Computed values

Formula & Symmetry & Case & Functional & Remark & Result \\
\hline
Al5 Mo1 Ti2 & Pmmm, orthorhombic & - & GGA-PBEsol & - & E_form -0.4 eV atom⁻¹ \\
CuB0.5In0.5Se2 & I-42d, tetragonal & configurationally random alloy & HSE06 hybrid DFT & - & calculated electronic band gap 1.5 eV \\
ordered CoGe0.25Si1.75 & P-43m, cubic & (111) surface plane, no spin & r2SCAN meta-GGA & - & E_surf 1.6 J/m² \\
ordered LiTa0.125Nb0.875O3 & R3, rhombohedral & Ti atom occupying a Nb lattice site, site 9b at 0.17 0.83 0.11 & r2SCAN with HSE06 band edges & further charges may be stable & (3+/2+) defect level above the top of the valence band 1.05 eV; (3+/2+) defect level below the bottom of the conduction band 3.99 eV \\
Pd1 Rh3 & Imm2, orthorhombic & - & MACE-MPA-0 (machine-learned potential) & - & E_form 0.1 eV atom⁻¹ \\
Ga1 Mn2 O6 Zn1 & P1, triclinic & at 600 K & r2SCAN+U & - & κL along a in a single 100 nm grain 3.5 W/m-K; κL ∥ b (within one 100 nm grain) 3.6 W/m-K; κL ∥ c (within one 100 nm grain) 3.3 W/m-K \\
Ir4 Sc1 Sn6 & I-42m, tetragonal & - & r2SCAN meta-GGA & - & inverse volume compressibility 140 GPa \\
Sc2ZnN & Cmcm & - & r2SCAN meta-GGA & - & cell volume per atom 15 Å³ per atom \\